First-principles data

Mo$_{2}$N(001) (I4$_{1}$/amd) deposited on OsAs$_{2}$(101) (Pnnm) | r²SCAN+rVV10 (remark: this method failed a lab check: work of separation) | work of separation (WoS) 2.96 J m⁻²
ScMg$_{15}$ in P-6m2 | DFT-r2SCAN | real part of the dielectric function at 633 nm -24 | optical dielectric constant (imaginary part, 633 nm) 14
Re$_{2}$O$_{7}$ in P2$_{1}$2$_{1}$2$_{1}$ | r²SCAN+rVV10 | average volume of rhenium atoms by Bader partitioning 10.0 Å^3 | average volume of oxygen atoms by Bader partitioning 14.9 Å^3
ZrN(100) (Fm-3m) on top of MnTe(10-10) (P6$_{3}$/mmc) | r²SCAN+rVV10 with HSE06 band edges (remark: this method failed a lab check: a barrier's change between two metals on one substrate) | Schottky barrier height for electrons 0.360 eV | Schottky barrier height for holes 0.705 eV
CuAlI$_{2}$Br$_{2}$ in C2 | r²SCAN+rVV10 | heat of formation -0.76 eV/atom
BaGa(BO3)F2 in P63/m, As on F's site | r²SCAN, against HSE06's band edges | defect PL peak position 2.74 eV | defect capture barrier E$_{b}$ (classical) 1.88 eV
cubic Laves phase GdFe$_{2}$ | DFT-r2SCAN | λ at the reflectance dip 450 nm | reflectance at the dip 50 %
SmAuSn in P6$_{3}$mc | DFT-r2SCAN | Sm 5d orbital occupancy per atom 2.2 | DOS-weighted average of E − E$_{F}$ over occupied Sm 5d states -3.03 eV | Au 5d orbital occupancy per atom 9.6 | DOS-weighted average of E − E$_{F}$ over occupied Au 5d states -5.50 eV | Sn 5s orbital occupancy per atom 1.4 | DOS-weighted average of E − E$_{F}$ over occupied Sn 5s states -8.18 eV
CsSrScBr6 in P-31c | DFT-HSE06 | theoretical band gap 4.97 eV
Sm-type Y in R-3m | DFT-r2SCAN | real part of the dielectric function at 633 nm -2.0 | optical dielectric constant (imaginary part, 633 nm) 18
YCo$_{2}$ZnGe$_{2}$ in P-3m1 | DFT-r2SCAN | Y 4d orbital occupancy per atom 2.2 | DOS-weighted average of E − E$_{F}$ over occupied Y 4d states -2.64 eV | Co 3d orbital occupancy per atom 8.1 | DOS-weighted average of E − E$_{F}$ over occupied Co 3d states -1.84 eV | Zn 3d orbital occupancy per atom 9.9 | DOS-weighted average of E − E$_{F}$ over occupied Zn 3d states -7.76 eV
BaGeS$_{3}$ in P2$_{1}$/c | r²SCAN+rVV10 | elastic modulus c$_{11}$ 65.2 GPa | elastic modulus c$_{12}$ 20.1 GPa | elastic modulus c$_{13}$ 25.7 GPa | elastic modulus c$_{22}$ 85.7 GPa | elastic modulus c$_{23}$ 20.9 GPa | elastic modulus c$_{33}$ 58.6 GPa
C$_{6}$H$_{13}$NO$_{4}$ in P2/c | DFT-HSE06 | theoretical minimum vertical gap between the valence and conduction bands 5.49 eV | theoretical band gap with SOC 5.46 eV
BaCaCoN$_{2}$ in C2/m, at 300 K | DFT-r2SCAN | median mean free path Λ of thermal energy carriers 43 nm | median group velocity of heat-carrying phonons 2.2 km s⁻¹ | median τ$_{ph}$ (heat carriers) 15 ps
BeCdGeS4 in I-4 | MACE-MPA-0+D3(BJ) (machine-learned potential) | cell volume per atom 20.3 Å3/atom
Ag10Si3S11 in P-1, interstitial Ag, in the growth that favours it most | r²SCAN with HSE06 band edges | E$_{form}$ at the VBM (q = +1) -0.36 eV | E$_{form}$ at the VBM (q = 0) 1.62 eV